Calculated properties

DFT-PBEsol gives K₂La₂SiC₃O₁₂ in #6 a unit cell volume (Z = 1) of 278.0 Å³.
PBEsol+D3(BJ) gives BaSrCa2Zn in P4/mmm a unit cell volume (Z = 1) of 201.7 Å³.
hybrid DFT (HSE06) predicts that alpha-Na₂B₄O₇ has a unit cell volume of 597.5 Å³ and a number of atoms in the cell of 52.
MACE-MPA-0 (machine-learned potential) gives Nb2AlC MAX phase in P63/mmc a unit cell volume of 118.3 Å³, a number of formula units Z of 2 and a volume per atom of 14.79 Å³.
rigid-ion Morse (force field) gives CaSc₂O₄ in #227 a unit cell volume (56 atoms) of 757.2 Å³.
DFT (r2SCAN) gives Hf₃Ge₃N₈ in #166 a unit cell volume (hexagonal axes) of 491.6 Å³ and a number of atoms in the cell of 42.
DFT (r2SCAN) gives zincblende CdS in #216 a unit cell volume (Z = 4) of 203.1 Å³ and a volume per atom of 25.39 Å³.
PET-OMAD-S (machine-learned potential) gives Pt2GeSi in P21/c a unit cell volume of 248.2 Å³ and a number of formula units Z of 4.
DFT-PBEsol predicts that YAuZn in #62 has a unit cell volume (12 atoms) of 236.7 Å³.
PET-OMat-S (machine-learned potential) predicts that brookite (TiO₂) has a unit cell volume of 264.7 Å³ and a number of atoms in the cell of 24.
RPBE predicts that CdBeSSe in P3m1 has a unit cell volume of 88.66 Å³, a number of atoms in the cell of 4 and a volume per atom of 22.17 Å³.
hybrid DFT (HSE06) gives MnGeO₃ in #15 a unit cell volume of 479.6 Å³ and a number of atoms in the cell of 40.
DFT (r2SCAN) predicts that palmierite-type Ba₃Nb₂O₈ has a unit cell volume (hexagonal axes, 39 atoms) of 679.7 Å³ and a volume per atom of 17.43 Å³.
r²SCAN+rVV10 gives AgVP₂Se₆ in #1 a unit cell volume (10 atoms) of 234.5 Å³.
PET-OMat-S (machine-learned potential) predicts that Sn4CuAu3 in P-3m1 has a unit cell volume (Z = 1) of 181.9 Å³.
DFT (r2SCAN) predicts that Sc₃AgZn₈ in #160 has a unit cell volume (hexagonal axes) of 580.3 Å³ and a number of formula units Z of 3.
r²SCAN+rVV10 predicts that HfSnPtS6 in P312 has a unit cell volume of 199.6 Å³ and a number of atoms in the cell of 9.
DFT (LDA) gives AgIn2Sn in Cmmm a unit cell volume of 180.4 Å³ and a number of formula units Z of 2.
rev-vdW-DF2 gives LuNiSi3 in Cmmm a unit cell volume of 314.2 Å³, a number of atoms in the cell of 20 and a volume per atom of 15.71 Å³.
HSE03 gives CuAu5Ga2 in I4/mmm a unit cell volume of 265.4 Å³ and a number of formula units Z of 2.
DFT-PBEsol predicts that CaSn₂O₅ in #63 has a unit cell volume of 457.5 Å³ and a number of atoms in the cell of 32.
hybrid DFT (HSE06) gives HfZrCr₄ in #216 a unit cell volume of 349.9 Å³ and a number of atoms in the cell of 24.
AM05 gives ZrW₂TaSi₄ in #6 a unit cell volume of 120.0 Å³ and a number of formula units Z of 1.
AM05 predicts that KAlSiO₄ in #159 has a unit cell volume (Z = 2) of 204.8 Å³ and a volume per atom of 14.63 Å³.